DFT results

MoW (space group Fd3̄m, no. 227)
functional: r2SCAN
density: 14.73 g/cm^3
mean nearest-neighbour distance: 2.736 Å
cell length a: 6.319 Å
minimum pair distance r_min around W sites: 2.736 Å